DFT results

- orthorhombic palladium tetrafluoride (PdF₄) in Fdd2, No. 43: r²SCAN total spin moment 0.00 μB/formula unit
- triclinic BiAl₇Ge₈O₂₈ in P1, No. 1: HSE06 magnetic moment 0.00 μB/formula unit
- orthorhombic HfVP₂ in Imm2, No. 44: SCAN (remark: another spin order may be lower) total spin moment 0.95 μB/formula unit
- rhombohedral Nb₇O₁₂F₉ in R-3, No. 148: r²SCAN (remark: the magnetic order is undecided) net magnetic moment 2.00 μB/formula unit